First-principles data

[VASP (PBEsol with hybrid band edges)] ZnTe grown at 550 °C (anion share 0.6) with P at a doping level of 10^18.25 cm⁻³: log₁₀ of the hole density in cm⁻³ = 18.10, log₁₀(compensating charge density/cm⁻³) = 13.72, supersaturation of the dopant = 0.204 eV